Calculated properties

trigonal CdAgScP2 (#156) | WC | electron band mass 0.55 mₑ
monoclinic Be2Li2RbF7 (#14) | r2SCAN meta-GGA | electron band mass 0.63 mₑ
Cm2(CN2)NCl (Cmmm) | r2SCAN meta-GGA | electron band mass 1.20 mₑ
monoclinic CsWP2O8 (#12) | r²SCAN+U | electron band mass 2.80 mₑ
monoclinic Pb2Cd2K3Rb (#6) | r2SCAN meta-GGA | electron band mass 0.50 mₑ
monoclinic barium diazide (Ba(N3)2) (#11) | r2SCAN meta-GGA | electron band mass 1.40 mₑ
monoclinic AgYS2 (#5) | TASK | electron band mass 0.51 mₑ
orthorhombic MgHF (#31) | vdW-DF-C09 | electron band mass 0.67 mₑ